Simulation summary

When Pb2ZrTiO6 (P4mm) is calculated with PBEsol, the unit cell volume (10 atoms) is 135.2 Å³ and the volume per atom is 13.52 Å³.
When ThMgAl44Si14 (P4/m) is calculated with r2SCAN, the conventional cell volume is 955.8 Å³ and the number of formula units Z is 1.
We ran r2SCAN on WCoNi (#44) and found that its conventional cell volume (Z = 2) is 73.56 Å³.
When Sn3Si2GeSe12 (P1) is calculated with PBE, the unit cell volume is 549.3 Å³ and the number of formula units Z is 1.
We ran r2SCAN on Mn3B4 (Immm) and found that its volume of the unit cell is 113.8 Å³ and its number of formula units Z is 2.
We ran PBEsol on NiTi2 (#225) and found that its unit-cell volume is 191.6 Å³, its number of formula units Z is 4 and its volume per atom is 15.96 Å³.
When beta-quartz GeO2 is calculated with PBE, the volume of the unit cell (Z = 3) is 151.5 Å³.
We ran SevenNet-0 (machine-learned potential) on Co4NiAl5 (#123) and found that its unit cell volume (10 atoms) is 117.2 Å³ and its volume per atom is 11.71 Å³.
We ran PET-OMat-S (machine-learned potential) on Pd2PtNi3Ge2Si (Pm) and found that its unit cell volume (9 atoms) is 123.1 Å³.
We ran r2SCAN on BeCdSi2P4 (I-4) and found that its conventional cell volume (Z = 2) is 302.4 Å³.
We ran r2SCAN on MgGa2F6 (#15) and found that its volume of the unit cell is 531.4 Å³ and its number of formula units Z is 4.
When Nb3Mn3GeSiB (#174) is calculated with PBEsol, the unit cell volume (Z = 1) is 115.1 Å³.
When Pb2ZnSnSe4 (#10) is calculated with r2SCAN, the unit cell volume is 208.7 Å³ and the number of atoms in the cell is 8.
When perovskite Ti3AlC is calculated with r2SCAN, the unit cell volume is 72.54 Å³ and the number of atoms in the cell is 5.
We ran r2SCAN on Y3HfP4 (#65) and found that its cell volume V (Z = 2) is 341.9 Å³.
When W3Rh5 (Amm2) is calculated with HSE06, the unit-cell volume (16 atoms) is 226.4 Å³ and the volume per atom is 14.15 Å³.
When rock-salt CrN (#225) is calculated with CHGNet 0.3.0 (machine-learned potential) (remark: not the ground state), the cell volume (8 atoms) is 71.96 Å³.
When LaPa4 (#129) is calculated with r2SCAN, the volume of the unit cell is 267.0 Å³ and the number of atoms in the cell is 10.
We ran PBEsol on zinc-blende SnC and found that its unit cell volume is 127.1 Å³, its number of atoms in the cell is 8 and its volume per atom is 15.88 Å³.
We ran SevenNet-0 (machine-learned potential) on Rb2NbPAs (#71) and found that its unit cell volume (10 atoms) is 306.4 Å³.
We ran PET-OMAD-S (machine-learned potential) on Ca3Cu3As2Sb (#189) and found that its unit cell volume (Z = 1) is 172.2 Å³.
We ran PBE on RbGd2F7 (#65) and found that its conventional cell volume (Z = 2) is 376.4 Å³.
We ran r2SCAN on La2CuInS5 (#62) and found that its unit cell volume is 778.0 Å³, its number of formula units Z is 4 and its volume per atom is 21.61 Å³.
We ran PET-MAD-S 1.6+D3(BJ) (machine-learned potential) on AuCl3 (#14) and found that its unit cell volume (Z = 4) is 408.9 Å³ and its volume per atom is 25.55 Å³.